RbLiCdS2 (space group I-4m2) by PBEsol => unit cell volume (10 atoms) 235.3 Å³
Tl$_2$AgAlF$_6$ (space group Fm$\bar{3}$m) by r2SCAN => unit cell volume (Z = 4) 611.2 Å³, volume per atom 15.28 Å³
HfZrNb$_2$Si$_2$ (space group I4mm) by PET-OMAD-S (machine-learned potential) => unit cell volume (12 atoms) 210.7 Å³
Ti2ZnN (space group R-3m) by PBEsol => unit cell volume (hexagonal axes, 12 atoms) 152.4 Å³
PbMgI$_4$ (space group P2/m) by r²SCAN+rVV10 => unit cell volume (6 atoms) 231.0 Å³
BaZr3 (space group Fm-3m) by PBEsol => unit cell volume (Z = 4) 401.9 Å³
Eu$_3$Dy$_2$Si$_3$ (space group P4/mbm) by r2SCAN => unit cell volume 842.9 Å³, number of formula units Z 4
OsAl$_2$ (space group I4/mmm) by r2SCAN => unit cell volume 82.62 Å³, number of formula units Z 2